Computed values

Compound & Symmetry & System & Theory & Remark & Result \\
\hline
V2Lu & P6/mmm & - & DFT (r2SCAN) & - & electronic DOS in a window of about ±0.2 eV centered on the Fermi energy 0.900 states/eV per atom; mean Fermi speed 2.942 10⁵ m/s; Voigt–Reuss–Hill shear modulus 48.27 GPa; Young's modulus E in the Hill approximation 126.7 GPa; elastic constant C11 193.5 GPa; elastic constant C12 93.22 GPa \\
MgInCrS4 & Imma & - & DFT (r2SCAN) & - & total magnetic moment per atom 0.00 μ_B/atom \\
τ4-Al3FeSi2 & Pbcn & - & DFT (r2SCAN) & - & αa (300 K) 9.8 ppm/K; thermal expansion coefficient along the b axis at 300 K 9.9 ppm/K; linear thermal expansion coefficient along the c axis at 300 K 11.6 ppm/K \\
ScZr5N6 & C2/m & - & DFT (r2SCAN) & - & reflectance (λ = 450 nm) 72 %; reflectance (λ = 550 nm) 92 %; reflectance (λ = 633 nm) 94 %; reflectance (λ = 650 nm) 94 % \\
cubic PbTe(111) on orthorhombic Cs2Se3(110) & - & - & r2SCAN+rVV10 with HSE06 band edges & - & ΔEv (film relative to the substrate) 0.487 eV; ΔEc (film relative to the substrate) -0.766 eV \\
α-zinc metaphosphate & - & point defect O_i & r2SCAN with HSE06 band edges & further charges may be stable & unpaired-electron count n_unp at a net charge of +2 0.00; unpaired-electron count n_unp at a net charge of +1 1; unpaired-electron count n_unp at a net charge of 0 0.00; unpaired-electron count n_unp at a net charge of -2 0.00 \\
Ba5O13P3 & P6_3/m & - & DFT (r2SCAN) & - & distance to the convex hull 47 meV/atom; crystal binding energy relative to isolated atoms 5.76 eV atom⁻¹; ρ_calc 4.65 g cm⁻³ \\
amorphous W25O75 (at.%) & - & point defect F_i, mean over sites, Fermi level at the valence band's top, against F2 molecules & DFT (r2SCAN) & the same calculation in HSE06 failed its lab check; a learned potential made the glass & formation energy in charge state 0 -0.85 eV; formation energy in charge state -1 -0.58 eV \\
PdRuSc6 & I4/mmm & - & DFT (r2SCAN) & - & Fermi-level DOS projected onto Sc 3d orbitals (per eV per Sc atom) 0.64; Fermi-level DOS projected onto Ru 4d orbitals (per eV per Ru atom) 0.34; Fermi-level DOS projected onto Pd 4d orbitals (per eV per Pd atom) 0.24 \\
SrPd2SnSi & P4/nmm & - & DFT (r2SCAN) & - & ħω_p 4.75 eV; rms electron group velocity at EF 6.27 ×10⁵ m/s; electrical resistivity times electron MFP 14.5 ×10⁻¹⁶ Ω m²; ωp,min 2.70 eV; largest intraband plasma frequency 5.50 eV; resistivity–mean free path product along the best axis 10.9 ×10⁻¹⁶ Ω m² \\
Y3FeB7 & Cmcm & - & DFT (r2SCAN) & metallic, and in good metals electrons carry most of the heat & Pugh's ratio B/G 1.13; longitudinal elastic wave velocity (vl) 8.34 km/s; sound velocity vT (shear mode) 5.31 km/s; mean sound velocity vm 5.84 km/s; Debye temperature TD 774 K; minimum lattice thermal conductivity 2.1 W/(m K) \\
FePd3 & R-3m & - & DFT (r2SCAN) & - & iron electric field gradient (Vzz) -2.03 ×10²¹ V/m²; ηQ(Fe) 0.00 \\